Calculated properties

When ZrRh₄Ga₃ in R3̄m is calculated with DFT-r2SCAN, the cell volume (hexagonal axes) is 349.2 Å³, the number of atoms in the cell is 24 and the volume per atom is 14.55 Å³.
When TlAg2AsS4 in I222 is calculated with DFT-r2SCAN, the cell volume (Z = 2) is 382.1 Å³.
We ran DFT-HSE06 on GeS2 in P-42c and found that its cell volume is 1170 Å³, its number of atoms in the cell is 24 and its volume per atom is 48.76 Å³.
When PdTlPb₆ in P4bm is calculated with DFT-r2SCAN, the cell volume is 480.5 Å³ and the number of formula units Z is 2.
We ran DFT-HSE06 on CsRbSr₂As₂ in P4mm and found that its cell volume is 244.8 Å³, its number of formula units Z is 1 and its volume per atom is 40.80 Å³.
We ran r2SCANh on Pb₃SnTe₄ in P4/mmm and found that its cell volume (Z = 1) is 272.7 Å³ and its volume per atom is 34.09 Å³.
When Ag3SnSe4 in Fmm2 is calculated with PET-OMat-S (machine-learned potential), the cell volume (32 atoms) is 894.6 Å³.
We ran DFT-r2SCAN on Ba3CuTe2O9 in P-3m1 and found that its cell volume is 214.3 Å³ and its number of atoms in the cell is 15.
When L12 Ni₃Mn in Pm3̄m is calculated with DFT-PBEsol, the cell volume is 43.04 Å³, the number of formula units Z is 1 and the volume per atom is 10.76 Å³.
When barium chloroiodide in Pnma is calculated with DFT-PBE, the cell volume is 428.6 Å³, the number of atoms in the cell is 12 and the volume per atom is 35.72 Å³.
We ran PET-OMAD-S (machine-learned potential) on NaLaAg₂Zn₂ in Cm and found that its cell volume (12 atoms) is 257.1 Å³.
When ordered In₀.₂Ga₀.₈N in R3m is calculated with GFN1-xTB (tight binding), the cell volume (hexagonal axes, 30 atoms) is 410.0 Å³.